crystal; space group; case; method; harmonic heat capacity at 298 K by a learned potential [J/(mol K)]
LuAu₂; I4/mmm, no. 139; -; a learned potential, harmonic, at constant volume, on a structure that the potential relaxed and DFT didn't; 73.5
HgTe₂O₅; P2₁, no. 4; -; a learned potential, harmonic, at constant volume, on a structure that the potential relaxed and DFT didn't; 159.2
Mo3PTe3; P63/m; element: Te; a learned potential, harmonic, at constant volume, on a structure that the potential relaxed and DFT didn't; 162.4
CaSi5P5F2; R3m; -; a learned potential, harmonic, at constant volume, on a structure that the potential relaxed and DFT didn't; 263
Sc3Mg3RhPd2; P-62m; -; a learned potential, harmonic, at constant volume, on a structure that the potential relaxed and DFT didn't; 209.7
NaMg₂In; Fm-3m, no. 225; -; a learned potential, harmonic, at constant volume, on a structure that the potential relaxed and DFT didn't; 95.2
Be6B2O9; P1; -; a learned potential, harmonic, at constant volume, on a structure that the potential relaxed and DFT didn't; 199
defect chalcopyrite cadmium thioaluminate (CdAl2S4); I-4, no. 82; -; a learned potential, harmonic, at constant volume, on a structure that the potential relaxed and DFT didn't; 149.1
Ag₂BaO₂; I4₁/amd, no. 141; element: Ba; PET-OMAD, harmonic, at constant volume, on a structure that the potential relaxed and DFT didn't; 111.5
La₃Au₃Sb₄; I-43d, no. 220; -; PET-MAD, harmonic, at constant volume, on a structure that the potential relaxed and DFT didn't; 245
SnRuSe; Pmn2₁, no. 31; element: Sn; a learned potential, harmonic, at constant volume, on a structure that the potential relaxed and DFT didn't; 69.9
AuAlGeSe4; Pc; element: Au; a learned potential, harmonic, at constant volume, on a structure that the potential relaxed and DFT didn't; 161.7